DFT results

Crystal	Space group	Functional	Result
SrPd4Sb2	P42/mnm	DFT-r2SCAN	elastic modulus c$_{11}$ 127 GPa; elastic modulus c$_{12}$ 85.0 GPa; elastic modulus c$_{13}$ 97.1 GPa; elastic modulus c$_{33}$ 162 GPa; elastic modulus c$_{44}$ 47.9 GPa; elastic modulus c$_{66}$ 43.0 GPa
Ba$_2$PdNbO$_6$	Fm$\bar{3}$m	DFT-r2SCAN	elastic modulus c$_{11}$ 159 GPa; elastic modulus c$_{12}$ 155 GPa; elastic modulus c$_{44}$ 79.2 GPa
La$_2$CoSnO$_6$	P2$_1$/c	r2SCAN+U	elastic modulus c$_{46}$ 3.6 GPa
NaTl-type LiZn	Fd-3m	DFT-r2SCAN	elastic modulus c$_{11}$ 64.9 GPa; elastic modulus c$_{12}$ 39.0 GPa; elastic modulus c$_{44}$ 51.0 GPa